Within PET-OMAD-S (machine-learned potential), K2H2S (#139) is found to have a unit-cell volume (10 atoms) of 195.7 Å³.